First-principles data

La5Ni6 [Cmmm, #65]; DFT (r2SCAN); unit-cell volume 478.9 Å³; number of formula units Z 2
FeCdGa5 [Ama2, #40]; optPBE-vdW; unit-cell volume (Z = 4) 477.1 Å³
BaCdIn [C2/m, #12]; PET-OMat-S (machine-learned potential); unit cell volume 401.3 Å³; number of formula units Z 4
ZnSnO2 [P4mm]; DFT (LDA); unit-cell volume (Z = 4) 233.2 Å³
Sr2Rh4PtSn3 [P-4m2]; DFT (r2SCAN); unit-cell volume (10 atoms) 214.5 Å³; volume per atom 21.45 Å³
Ti2CSn MAX phase [P63/mmc, #194]; DFT (r2SCAN); unit cell volume 119.4 Å³; number of atoms in the cell 8
tetragonal CsAuCl3 perovskite [I4/mmm, #139]; hybrid DFT (HSE06); volume of the unit cell 650.0 Å³; number of atoms in the cell 20
In5P4As [I-4m2]; MACE-MPA-0 (machine-learned potential); cell volume 545.0 Å³; number of atoms in the cell 20
Na4CrSe2Br3 [R-3m, #166]; r²SCAN+rVV10; volume of the unit cell (hexagonal axes, 60 atoms) 1376 Å³
In4Sb3As [Amm2, #38]; DFT-PBE; unit cell volume 555.9 Å³; number of formula units Z 2; volume per atom 34.74 Å³
NiCu [Cmmm, #65]; DFT-PBEsol; unit-cell volume (4 atoms) 43.58 Å³; volume per atom 10.90 Å³
In3Ga2N2Sb3 [C2, #5]; N12; unit cell volume 461.0 Å³; number of formula units Z 2; volume per atom 23.05 Å³